ordered Ta₁.₅Nb₂.₅Au [#38], at p = 4 GPa
functional: r2SCAN
frequency of the lowest Γ-point optical mode (negative values denote imaginary frequencies): 42.80 cm⁻¹

ordered Au₂Te₀.₅Se₂.₅ [#87]
functional: PBEsol
frequency of the lowest Γ-point optical mode (negative values denote imaginary frequencies): 40.16 cm⁻¹

Al₆BAs₇ [#160]
functional: PET-OMat-S (machine-learned potential)
frequency of the lowest Γ-point optical mode (negative values denote imaginary frequencies): 40.29 cm⁻¹

MgGa2S2Te2 [C2]
functional: PBEsol
frequency of the lowest Γ-point optical mode (negative values denote imaginary frequencies): 60.83 cm⁻¹
⟨ε∞⟩: 7.493
isotropically averaged refractive index n(λ → ∞): 2.737

tin platinum selenide Sn₂PtSe₆ [#164]
functional: rev-vdW-DF2
frequency of the lowest Γ-point optical mode (negative values denote imaginary frequencies): 18.88 cm⁻¹

D022 TaNi₃, biaxial ε∥ = -2.4%, (001) plane
functional: BEEF-vdW
frequency of the lowest Γ-point optical mode (negative values denote imaginary frequencies): 150.9 cm⁻¹

rubidium silver iridium chloride Rb₂AgIrCl₆ [#164]
functional: PBEsol
frequency of the lowest Γ-point optical mode (negative values denote imaginary frequencies): 44.96 cm⁻¹
⟨ε∞⟩: 3.210
isotropically averaged refractive index n(λ → ∞): 1.792

TiNH [F-43m], +3% shear strain between [001] and [110]
functional: r2SCAN
frequency of the lowest Γ-point optical mode (negative values denote imaginary frequencies): 172.6 cm⁻¹

SnCdSe2 [P-4m2]
functional: PET-OMat-S (machine-learned potential)
frequency of the lowest Γ-point optical mode (negative values denote imaginary frequencies): -42.54 cm⁻¹

MgBe₂SeS₂ [#9], +2.4% uniaxial strain parallel to [001]
functional: r2SCAN
frequency of the lowest Γ-point optical mode (negative values denote imaginary frequencies): 96.11 cm⁻¹

HfNb5 [C2/m], on the lattice of TiNb5
functional: PET-MAD-S 1.6 (machine-learned potential)
frequency of the lowest Γ-point optical mode (negative values denote imaginary frequencies): 107.1 cm⁻¹

Sn6Si3Ge [R3m], -0.5% uniaxial strain along [11-20]
functional: MACE-MPA-0 (machine-learned potential)
frequency of the lowest Γ-point optical mode (negative values denote imaginary frequencies): 25.70 cm⁻¹

lanthanum zinc nitride La₃ZnN [#123]
functional: PBEsol
frequency of the lowest Γ-point optical mode (negative values denote imaginary frequencies): 77.01 cm⁻¹

HfNbSi₂C₄ [#156], biaxial ε∥ = -0.75%, (0001) plane
functional: HSE06
frequency of the lowest Γ-point optical mode (negative values denote imaginary frequencies): 51.95 cm⁻¹

V-Pt compound V₄Pt [#166]
functional: PET-MAD-S 1.6 (machine-learned potential)
frequency of the lowest Γ-point optical mode (negative values denote imaginary frequencies): 152.3 cm⁻¹

cesium plutonium chloride Cs₂PuCl₆ [#164], biaxial ε∥ = +0.8%, (112̄0) plane
functional: PET-OMat-S (machine-learned potential)
frequency of the lowest Γ-point optical mode (negative values denote imaginary frequencies): 27.52 cm⁻¹